Calculated properties

When Cs$_{2}$ScTe$_{3}$O$_{12}$ (R$\bar{3}$m) is calculated with DFT (r2SCAN), the Cs 5p PDOS per atom integrated over occupied states is 6.0, the E$_{F}$-referenced center of mass of the occupied Cs 5p partial DOS is -5.67 eV, the Sc 3d PDOS per atom integrated over occupied states is 1.2, the E$_{F}$-referenced center of mass of the occupied Sc 3d partial DOS is -2.54 eV, the Te 5s PDOS per atom integrated over occupied states is 0.6 and the E$_{F}$-referenced center of mass of the occupied Te 5s partial DOS is -9.57 eV.
We ran DFT (r2SCAN) on Cu$_{2}$C$_{3}$S$_{3}$ (P$\bar{1}$) and found that its average frequency weighted by the Cu partial VDOS is 132 1/cm, its average frequency weighted by the C partial VDOS is 836 1/cm and its average frequency weighted by the S partial VDOS is 305 1/cm.
We ran DFT (r2SCAN) on Ba3ZnTe2O9 (P-3m1) and found that its shear modulus is 57.5 GPa, its Young's modulus (Y) is 150 GPa, its transverse contraction ratio is 0.30, its density is 6.75 g cm⁻³, its bulk modulus (K) is 128 GPa and its universal anisotropy factor A$_{U}$ is 0.78.
When Tl4V3F10 (I4/mmm) is calculated with r2SCAN+U, the m$_{e}$* is 0.80 m_e.
When Ca$_{2}$TiSnO$_{6}$ (Fm$\bar{3}$m) is calculated with mBEEF, the heat of formation is -2.86 eV atom⁻¹.
We ran MACE-MPA-0+D3(BJ) (machine-learned potential) on CdTe (+1.5% shear, axes [001] and [110]) and found that its energy relative to the unstrained structure is 0.431 meV atom⁻¹ and its shear stress σ$_{s}$ is 0.260 GPa.
When interstitial O in La6MoO12 (R-3) (in the growth that favours it most) is calculated with r2SCAN with HSE06 band edges, the formation energy at the VBM for charge state +2 is 0.06 eV, the formation energy at the VBM for charge state +1 is 1.05 eV, the formation energy at the VBM for charge state 0 is 2.02 eV, the formation energy at the VBM for charge state -1 is 4.18 eV and the formation energy at the VBM for charge state -2 is 5.64 eV.
We ran DFT (r2SCAN) on IrCo$_{6}$Ni$_{5}$ (Cmmm) (+1.5% strain applied along the [001] axis) and found that its mean density of states in a window of roughly ±0.4 eV centred on E$_{F}$ is 0.845 states/eV per atom, its spin polarization near E$_{F}$ is -60.80 %, its maximum atom-resolved spin moment is 2.025 μ_B, its energy relative to the unstrained structure is 1.505 meV atom⁻¹ and its longitudinal stress in uniaxial tension (+) or compression (−) is 3.005 GPa.
When holes in TiSnO$_{4}$ (Cm) is calculated with HSE06 + SOC, the thermoelectric power (TEP) at 300 K with doping of 1e+18 per cubic centimetre is 555 uV/K, the thermoelectric power (TEP) at 300 K with doping of 1e+19 per cubic centimetre is 358 uV/K, the thermoelectric power (TEP) at 300 K with doping of 1e+20 per cubic centimetre is 172 uV/K and the thermoelectric power (TEP) at 300 K with doping of 1e+21 per cubic centimetre is 51 uV/K.
When CsBa$_{6}$Zr$_{7}$O$_{21}$ (P6$_{3}$/mmc) is calculated with DFT (r2SCAN) (remark: the magnetic order is undecided), the site magnetic moment (max.) is 0.30 μ_B, the saturation magnetisation μ_0M_s is 0.02 T and the unsigned degree of spin polarisation at E$_{F}$ is 87 %.
We ran DFT (r2SCAN) on the (001) surface of NbFe10Co18Ni4Cu2Ga13 (Pm) (remark: on the NbNi2Cu2Ga3 side of (001), N next to Nb, H to Nb and Ni) and found that its r2SCAN NH$_{3}$* dissociation barrier is 0.89 eV and its E$_{TS}$ for NH$_{3}$ dissociation in r2SCAN is -0.42 eV.
We ran r2SCAN+rVV10 on CsKCl$_{6}$ (P2/m) and found that its magnitude of e²qQ/h at the K site is 1.63 MHz and its K NQR frequency ν$_{NQR}$ (highest line) is 0.823 MHz.
We ran HISS on Sc$_{2}$RuIr (Cmmm) and found that its mean density of states in a window of roughly ±0.4 eV centred on E$_{F}$ is 0.361 states/eV per atom.
We ran DFT (r2SCAN) on NbV$_{4}$Fe$_{5}$ (P4/mmm) and found that its ħω_p is 4.17 eV, its root-mean-square Fermi velocity is 3.29 ×10⁵ m/s, its figure of merit ρ$_{0λ}$ is 10.2 ×10⁻¹⁶ Ω m², its min. plasma freq. is 2.89 eV, its maximum Drude plasma frequency is 4.68 eV and its resistivity–mean free path product along the best axis is 8.37 ×10⁻¹⁶ Ω m².
When Ca$_{2}$HfZrSb$_{4}$ (P2/m) is calculated with r2SCAN+rVV10, the Fermi-level density of states g(E$_{F}$) in the presence of SOC is 0.19 per eV per atom.
When ThCr$_{2}$Ge$_{2}$ (I4/mmm) (P = 7.5 GPa) is calculated with MACE-MPA-0 (machine-learned potential), the mean atomic volume is 17.2 Å^3/atom.
We ran r2SCAN + SOC on holes in 2H-AgGaO$_{2}$ (P6$_{3}$/mmc) (remark: The undoped crystal's own electrons and holes change the coefficient by 10 μV/K or more up to 10¹⁸ per cm³ at 900 K, and the second set's often at heavier doping and lower temperature too. Those values hang on the gap, and on giving electrons and holes the same relaxation time. r2SCAN usually makes a gap too narrow. HSE06 gives these bands a gap of 2.05 eV) and found that its thermoelectric power (TEP) at 900 K with doping of 1e+18 per cubic centimetre is 634 uV/K, its thermoelectric power (TEP) at 900 K with doping of 1e+19 per cubic centimetre is 655 uV/K, its thermoelectric power (TEP) at 900 K with doping of 1e+20 per cubic centimetre is 459 uV/K and its thermoelectric power (TEP) at 900 K with doping of 1e+21 per cubic centimetre is 260 uV/K.
We ran DFT (r2SCAN) on BaPtSi (P2$_{1}$/c) and found that its maximum ρλ over the transport axes is 53.6 ×10⁻¹⁶ Ω m².
We ran DFT (r2SCAN) on La$_{2}$Ir$_{2}$Cu (C2/c) and found that its electric field gradient (EFG) V$_{zz}$ at lanthanum nuclei is 11.9 ×10²¹ V/m², its La quadrupolar asymmetry parameter η$_{Q}$ is 0.72, its magnitude of e²qQ/h at the La site is 59.4 MHz, its La NQR frequency ν$_{NQR}$ (highest line) is 12.0 MHz, its electric field gradient (EFG) V$_{zz}$ at copper nuclei is -4.85 ×10²¹ V/m² and its Cu quadrupolar asymmetry parameter η$_{Q}$ is 0.32.
We ran LDA+U on ZnNiO2 (Pmmm) and found that its m$_{e}$* is 0.25 m_e.
When YZr$_{2}$Rh (Immm) is calculated with DFT (r2SCAN), the interband imaginary permittivity ε″ at 3 eV is 11 and the interband imaginary permittivity ε″ at 5 eV is 9.2.
We ran DFT (r2SCAN) on ZrRuAl (Pnma) and found that its calculated E$_{gap}$ is 0.00 eV.
When TiSiTe$_{3}$ (R$\bar{3}$) is calculated with r2SCAN+rVV10, the Ti 3d PDOS per atom integrated over occupied states is 2.7, the centroid of the occupied Ti 3d PDOS (E$_{VBM}$ = 0) is -1.67 eV, the Si 3p PDOS per atom integrated over occupied states is 2.6, the Te 5s PDOS per atom integrated over occupied states is 1.8, the centroid of the occupied Te 5s PDOS (E$_{VBM}$ = 0) is -11.21 eV and the Te 5p PDOS per atom integrated over occupied states is 4.4.
When W$_{6}$Ge (P4/nmm) is calculated with DFT (r2SCAN), the density is 17.79 g cm⁻³, the decomposition energy ΔE$_{d}$ (compound minus competing phases) is 43 meV atom⁻¹, the cohesive energy E$_{c}$ is 7.34 eV atom⁻¹ and the DOS at the Fermi level is 0.34 per eV per atom.
We ran rVV10 on C$_{10}$H$_{2}$I$_{2}$O$_{2}$S$_{2}$ (P2$_{1}$/c) (P = 3 GPa) (remark: without LO-TO splitting) and found that its top zone-centre optical mode is 3137 1/cm.
We ran DFT (r2SCAN) on LuNiC$_{2}$ (Amm2) and found that its wavelength of the reflectance dip is 420 nm and its reflectivity at the bottom of the spectral dip is 32 %.
When SrMg$_{2}$SnGe (I4mm) is calculated with DFT (r2SCAN), the ε′(633 nm) is 5.8 and the ε″(633 nm) is 19.
We ran HSE06 + SOC on holes in half-Heusler ScPtSb (F$\bar{4}$3m) and found that its max. power factor/τ (T = 300 K) is 4.9 ×10¹⁰ W/(m K² s), its max. power factor/τ (T = 600 K) is 14 ×10¹⁰ W/(m K² s) and its max. power factor/τ (T = 900 K) is 27 ×10¹⁰ W/(m K² s).
When Ba$_{3}$MnS$_{5}$ (I4/mcm) (temp. 300 K) is calculated with r2SCAN+rVV10, the lattice thermal conductivity along the a axis is 0.79 W/mK, the lattice thermal conductivity κ$_{l}$ in the b direction is 0.79 W/mK and the κ$_{L}$ along c is 0.80 W/mK.
We ran r2SCANh on Ga$_{3}$GeSbSiSe$_{3}$ (P2$_{1}$) and found that its calculated E$_{gap}$ is 1.91 eV.
We ran DFT (r2SCAN) on K$_{2}$AsHF$_{6}$ (P1) and found that its hole effective mass at 10° from the a axis is 2.9 m_e, its hole effective mass at 10° from the b axis is 15 m_e and its hole effective mass at 6° from the c* axis is 46 m_e.
When VSeBr (P2$_{1}$/m) (P = 2 GPa) is calculated with r2SCAN+D3(BJ), the mean atomic volume is 21.7 Å^3/atom.